Formula & Space group & Method & Remark & Ratio of bulk to shear moduli (K/G) & Longitudinal acoustic velocity [km s⁻¹] & Shear-wave speed cs [km s⁻¹] & vm [km s⁻¹] & Debye temperature TD [K] & Minimum phonon thermal conductivity [W/m-K] \\
\hline
MgPdSn3 & No. 12 & r²SCAN & metallic, and in good metals electrons carry most of the heat & 2.94 & 3.71 & 1.79 & 2.02 & 209 & 0.49 \\
Ca2MgAl & No. 225 & r²SCAN & metallic, and in good metals electrons carry most of the heat & 1.46 & 5.74 & 3.43 & 3.80 & 373 & 0.76 \\